DFT results

r2SCAN predicts that orthorhombic MoCrW2O12 (space group Imm2) has a conventional cell volume of 443.4 Å³ and a number of atoms in the cell of 32.
LDA predicts that rhombohedral AlGaO3 (space group R32) has a volume of the conventional unit cell (hexagonal axes) of 271.9 Å³, a number of formula units Z of 6 and a volume per atom of 9.064 Å³.
PET-MAD-S 1.6 (machine-learned potential) gives tetragonal ZnCd3Te4 (space group P-4m2) a unit cell volume of 267.4 Å³ and a number of formula units Z of 1.
rSCAN gives rhombohedral GaInS3 (space group R3c) a cell volume V (hexagonal axes, 30 atoms) of 604.6 Å³.
r2SCAN+SOC gives orthorhombic AlSc2Sb (space group Cmcm) a unit cell volume (16 atoms) of 378.0 Å³ and a volume per atom of 23.63 Å³.
HSE06 gives YCo2SiSb (space group I4mm) (remark: doubtful) a volume of the conventional unit cell of 176.6 Å³, a number of atoms in the cell of 10 and a volume per atom of 17.66 Å³.
PBEsol gives Ga3Al3P4As2 (space group P3m1) a unit-cell volume of 253.1 Å³, a number of atoms in the cell of 12 and a volume per atom of 21.10 Å³.
r2SCAN+D4 gives orthorhombic Li3O2H2I (space group Cmcm) a volume of the unit cell of 508.8 Å³ and a number of formula units Z of 4.